Simulation summary

* LaZnPO [P4/nmm]: full matrix elements in PBEsol, on HSE06's bands electron mobility calculated with full electron–phonon matrix elements 170 cm² V⁻¹ s⁻¹
* Ba5Ga4Se10 [Fmm2]: an estimate of Ce³⁺'s light (r2SCAN+U ΔSCF and a learned potential's force constants, scaled to measurement) est. Ce(III) 5d-to-4f transition energy in emission 2.45 eV
* LuO(NO3) [I-4]: r2SCANh computed direct band gap 4.23 eV, volumetric mass density 3.92 g/cm³, energy above the convex hull of competing phases 143 meV/atom
* Pnma Ca2SiO4(100)/Fm-3m KI(110) junction: r2SCAN+rVV10 W_sep 1.04 J m-2, closest atomic contact across the interface 2.77 Å, dipole-induced potential shift at the interface -0.63 eV
* RbYS2 [R-3m], Y interstitial, under the most favorable growth conditions for the defect: r2SCAN+rVV10 with HSE06 band edges (remark: further charges may be stable) defect formation energy with EF halfway between the VBM and CBM 1.62 eV
* ZnTeO4 [P2/c]: HSE06 hybrid DFT lattice parameter a 4.721 Å, length of lattice vector b 5.676 Å, cell parameter along the c axis 5.037 Å, volumetric mass density 6.343 g/cm³, average nearest-neighbor distance ⟨dNN⟩ 1.907 Å, angle β between the conventional lattice vectors a and c 94.67 deg
* SnSiC2 [Cm]: r2SCAN meta-GGA average volume per atom 13 Å³ per atom
* BeMg2TeSeS [Cm]: r2SCAN meta-GGA computed bandgap energy 2.5 eV
* Cu2Al2TeS3 [C2], H interstitial, under the most favorable growth conditions for the defect: r2SCAN with HSE06 band edges defect formation energy with EF halfway between the VBM and CBM 1.73 eV
* GaAl2AsSb2(1 0 0) [I-4m2], 8.5-Å-thick slab: r2SCAN meta-GGA computed bandgap energy 1.0 eV
* RbBa2P5O15 [Pc]: HSE06+D3 computed direct band gap 7.31 eV
* KNaPb2Br6 [R3]: r2SCAN+rVV10 computed direct band gap 3.18 eV, computed energy gap including spin-orbit interaction 2.09 eV